Computed values

Formula & Symmetry & Functional & Result \\
\hline
GaB$_4$NP$_4$ & R3m, #160 & MACE-MPA-0 (machine-learned potential) & unit-cell volume (hexagonal axes, Z = 3) 349.0 Å³; volume per atom 11.63 Å³ \\
V5Mn4C2 & I4/mmm & PBEsol & cell volume (22 atoms) 231.2 Å³ \\
CdSbAs & I212121 & HSE06+D3 & conventional cell volume (Z = 4) 314.3 Å³ \\
NiSiS & Pca21 & MS-B86bl & conventional cell volume 166.6 Å³; number of formula units Z 4; volume per atom 13.88 Å³ \\
potassium gold copper oxide K$_6$AuCuO$_2$ & P$\bar{6}$m2, #187 & PBEsol & unit cell volume 302.1 Å³; number of formula units Z 1 \\
Ba2ScPaO6 & I4/m, no. 87 & r2SCAN & unit cell volume (20 atoms) 312.0 Å³; volume per atom 15.60 Å³ \\
praseodymium silicide PrSi$_2$ & I4$_1$/amd, #141 & r2SCAN & volume of the unit cell 253.7 Å³; number of formula units Z 4; volume per atom 21.14 Å³ \\
Cd$_2$Hg$_3$Se$_3$Te$_2$ & R3m, #160 & Stillinger-Weber (force field) & volume of the conventional unit cell (hexagonal axes) 907.2 Å³; number of formula units Z 3 \\
Rb2HfMoN4 & I-4 & r2SCAN & unit cell volume 314.1 Å³; number of formula units Z 2 \\
indium gold phosphide In$_3$AuP$_4$ & I$\bar{4}$2m, #121 & r2SCAN & cell volume V 393.5 Å³; number of atoms in the cell 16 \\
PtPd3 & R-3m & r2SCAN & unit cell volume (hexagonal axes, Z = 3) 179.9 Å³ \\
hafnium nitride HfN & P6$_3$/mmc, #194 & AM05 & conventional cell volume 46.91 Å³; number of formula units Z 2 \\